Simulation summary

LDA against the same mixture relaxed again run on B₆LiNa₅O₁₂ (space group C2), compare: mixture finished: E(compound) − E(competing-phase mixture) in DFT-LDA = 11 meV/atom